HSE06 predicts that C on O's site in monoclinic HfO2 (space group P21/c) (remark: the host may rearrange around C_O(+6); C_O(+6) may not be converged) has a metastable (6+/5+) thermodynamic transition level above the valence band edge of 2.76 eV and a metastable (6+/5+) thermodynamic transition level below the conduction band edge of 2.93 eV.